Calculations on GaNO2Zn2 (space group Cmc2_1, orthorhombic) with HSE06 hybrid DFT yield a magnetic moment of 0.0 μB per atom.
With r2SCAN+rVV10, we obtain for Nd6OsTe2 (space group P-62m, hexagonal) (remark: 4f moments left out) a magnetic moment of 0.0 μB per atom.
With r2SCAN+D4, we obtain for A15 Nb3Ge (space group Pm-3n) a magnetic moment of 0.1 μB per atom.
With r2SCAN meta-GGA, we obtain for CPRu2Y (space group Cmcm, orthorhombic) a magnetic moment of 0.0 μB per atom.
Calculations on SbY5Zn2 (space group I4/mcm, tetragonal) with r2SCAN meta-GGA yield a magnetic moment of 0.0 μB per atom.
With r2SCAN meta-GGA, we obtain for Ta7Si (space group P4/mmm) a magnetic moment of 0.0 μB per atom.
With r2SCAN meta-GGA, we obtain for Cr2Mo3V7 (space group I4/mmm, tetragonal) a magnetic moment of 0.0 μB per atom.
Calculations on the (010) surface of CoCrP2 (space group P21/m) (6.1 Å film) with r2SCAN meta-GGA yield a magnetic moment of 0.5 μB per atom.
With r2SCAN meta-GGA, we obtain for RhW2Zn (space group P4/nmm, tetragonal) a magnetic moment of 0.0 μB per atom.
With r2SCAN meta-GGA, we obtain for Fe2Ge2N6Ra3Ti2Zr (space group P4/nmm, tetragonal) (remark: the magnetic order is undecided) a magnetic moment of 0.0 μB per atom.
With r2SCAN meta-GGA, we obtain for Ga2O7Si2 (space group P-1, triclinic) a magnetic moment of 0.0 μB per atom.
With r2SCAN meta-GGA, we obtain for FeN (space group F-43m, cubic) a magnetic moment of 0.0 μB per atom.
Calculations on Au7Sb (space group Fm-3m) with r2SCAN meta-GGA yield a magnetic moment of 0.0 μB per atom.
With r2SCAN meta-GGA, we obtain for the (001) surface of Fe3Pt2Pd (space group P2/m) (6.5 Å film) a magnetic moment of 1.8 μB per atom.
Calculations on Co4In2LaY2 (space group C2/m, monoclinic) with r2SCAN meta-GGA yield a magnetic moment of 0.6 μB per atom.
Calculations on HfNbO8Ti2(100) (space group Cmmm, orthorhombic) (9.9 Å thick film) with AM05 yield a magnetic moment of 0.1 μB per atom.